ZrCuSn (Pnma, orthorhombic) by DFT (r2SCAN) → V<sub>zz</sub>(Zr) -7.23 ×10²¹ V/m², asymmetry parameter η of the Zr EFG tensor 0.12, Zr quadrupolar coupling constant C<sub>Q</sub> (absolute value) 30.8 MHz, highest Zr NQR frequency 9.21 MHz, V<sub>zz</sub>(Cu) -1.34 ×10²¹ V/m², asymmetry parameter η of the Cu EFG tensor 0.76
Y3Pt3Zn (Cmcm) by DFT (r2SCAN) → V<sub>zz</sub>(Zn) 10.1 ×10²¹ V/m², asymmetry parameter η of the Zn EFG tensor 0.31, Zn quadrupolar coupling constant C<sub>Q</sub> (absolute value) 29.8 MHz, highest Zn NQR frequency 8.77 MHz
Ba2PtZn (Amm2) by DFT (r2SCAN) → V<sub>zz</sub>(Zn) 5.97 ×10²¹ V/m², asymmetry parameter η of the Zn EFG tensor 0.77, Zn quadrupolar coupling constant C<sub>Q</sub> (absolute value) 17.6 MHz, highest Zn NQR frequency 4.84 MHz
Y4PtPSe2 (P2/m, #10) by DFT (r2SCAN) → V<sub>zz</sub>(P) 0.62 ×10²¹ V/m², asymmetry parameter η of the P EFG tensor 0.07
Ag<sub>3</sub>Zn (P6<sub>3</sub>/mmc, hexagonal) by DFT (r2SCAN) → V<sub>zz</sub>(Ag) -1.55 ×10²¹ V/m², asymmetry parameter η of the Ag EFG tensor 0.95, V<sub>zz</sub>(Zn) -0.66 ×10²¹ V/m², asymmetry parameter η of the Zn EFG tensor 0.00, Zn quadrupolar coupling constant C<sub>Q</sub> (absolute value) 1.96 MHz, highest Zn NQR frequency 0.587 MHz
NiCu<sub>3</sub> (P2/m, monoclinic) by DFT (r2SCAN) → V<sub>zz</sub>(Ni) 0.48 ×10²¹ V/m², asymmetry parameter η of the Ni EFG tensor 0.78, Ni quadrupolar coupling constant C<sub>Q</sub> (absolute value) 1.89 MHz, highest Ni NQR frequency 1.03 MHz
Sr<sub>2</sub>OBr<sub>2</sub> (Ibam, orthorhombic) by r2SCAN+rVV10 → V<sub>zz</sub>(Sr) 9.83 ×10²¹ V/m², asymmetry parameter η of the Sr EFG tensor 0.60, Sr quadrupolar coupling constant C<sub>Q</sub> (absolute value) 72.5 MHz, highest Sr NQR frequency 11.7 MHz, V<sub>zz</sub>(O) -1.52 ×10²¹ V/m², asymmetry parameter η of the O EFG tensor 0.74
NASICON-type NaHf<sub>2</sub>(AsO<sub>4</sub>)<sub>3</sub> by DFT (r2SCAN) → V<sub>zz</sub>(Na) -0.76 ×10²¹ V/m², asymmetry parameter η of the Na EFG tensor 0.00, Na quadrupolar coupling constant C<sub>Q</sub> (absolute value) 1.91 MHz, highest Na NQR frequency 0.955 MHz, V<sub>zz</sub>(Hf) -2.01 ×10²¹ V/m², asymmetry parameter η of the Hf EFG tensor 0.00
Sc<sub>3</sub>Zr<sub>2</sub>Cu<sub>3</sub> (Immm, orthorhombic) by DFT (r2SCAN) → V<sub>zz</sub>(Zr) 10.6 ×10²¹ V/m², asymmetry parameter η of the Zr EFG tensor 0.03, Zr quadrupolar coupling constant C<sub>Q</sub> (absolute value) 45.1 MHz, highest Zr NQR frequency 13.5 MHz
Mg<sub>5</sub>Rh<sub>6</sub>As (Immm, orthorhombic) by DFT (r2SCAN) → V<sub>zz</sub>(As) -2.68 ×10²¹ V/m², asymmetry parameter η of the As EFG tensor 0.98, As quadrupolar coupling constant C<sub>Q</sub> (absolute value) 20.1 MHz, highest As NQR frequency 11.6 MHz
Ag<sub>2</sub>SnGeS<sub>4</sub> (Pmn2<sub>1</sub>, orthorhombic) by DFT (r2SCAN) → V<sub>zz</sub>(Ag) 4.06 ×10²¹ V/m², asymmetry parameter η of the Ag EFG tensor 0.98, V<sub>zz</sub>(Sn) -10.9 ×10²¹ V/m², asymmetry parameter η of the Sn EFG tensor 0.00, V<sub>zz</sub>(Ge) 3.36 ×10²¹ V/m², asymmetry parameter η of the Ge EFG tensor 0.95
K<sub>2</sub>LiLuAs<sub>2</sub> (Ibam, orthorhombic) by r2SCAN+rVV10 → V<sub>zz</sub>(As) 7.82 ×10²¹ V/m², asymmetry parameter η of the As EFG tensor 0.27, As quadrupolar coupling constant C<sub>Q</sub> (absolute value) 58.8 MHz, highest As NQR frequency 29.8 MHz
NaSCN·2H<sub>2</sub>O (C2/c, monoclinic) by r2SCAN+rVV10 → V<sub>zz</sub>(C) -3.52 ×10²¹ V/m², asymmetry parameter η of the C EFG tensor 0.01, V<sub>zz</sub>(N) -4.52 ×10²¹ V/m², asymmetry parameter η of the N EFG tensor 0.03, N quadrupolar coupling constant C<sub>Q</sub> (absolute value) 2.23 MHz, highest N NQR frequency 1.69 MHz
Sr2Ca3Rh2 (C2/m) by DFT (r2SCAN) → V<sub>zz</sub>(Sr) 2.85 ×10²¹ V/m², asymmetry parameter η of the Sr EFG tensor 0.64, Sr quadrupolar coupling constant C<sub>Q</sub> (absolute value) 21.0 MHz, highest Sr NQR frequency 3.39 MHz, V<sub>zz</sub>(Rh) 2.30 ×10²¹ V/m², asymmetry parameter η of the Rh EFG tensor 0.81
Cu2ZnAlSe4 (I-42m) by DFT (r2SCAN) → V<sub>zz</sub>(Se) 5.60 ×10²¹ V/m², asymmetry parameter η of the Se EFG tensor 0.17
Y<sub>3</sub>Mg<sub>3</sub>IrCu<sub>2</sub> (P-62m, hexagonal) by DFT (r2SCAN) → V<sub>zz</sub>(Y) 1.70 ×10²¹ V/m², V<sub>zz</sub>(Mg) 1.12 ×10²¹ V/m², asymmetry parameter η of the Mg EFG tensor 0.05, Mg quadrupolar coupling constant C<sub>Q</sub> (absolute value) 5.37 MHz, highest Mg NQR frequency 1.61 MHz